| Crystal | Space group | Case | Functional | Volume that one added H atom takes up [Å³] | Change of the cell's net moment with one H atom added [μB] |
|---|---|---|---|---|---|
| Ni2AlSi3 | No. 224 | H_i | r²SCAN | 2.9 | 0.00 |